Simulation summary

Task: estimate the r²SCAN + spin-orbit coupling result for Hf2Sb2S7 (Imm2).
Answer: VB spin splitting 4 meV and SOC-induced conduction-band spin splitting 5 meV

Q: What does r2SCAN give for Ta2Nb2W3As2 (I4/mmm)?
A: The bulk elastic modulus is 142 GPa.

Task: estimate the HSE06 result for Sr6CaHf(BO3)6 (R-3).
Answer: calculated E_g 6.46 eV

Q: What does HSE06 give for Cu on Ga's site next to a vacancy of As in zinc-blende GaAs (F-43m) (remark: v_As can rearrange into a lower defect)?
A: The binding energy E_b ((Cu_Ga–V_As) (q = +1) formed from Cu_Ga (q = 0) + V_As (q = +1), positive means attraction) is 1.64 eV and the binding energy E_b ((Cu_Ga–V_As) (q = -1) formed from Cu_Ga (q = -2) + V_As (q = +1), positive means attraction) is 1.27 eV.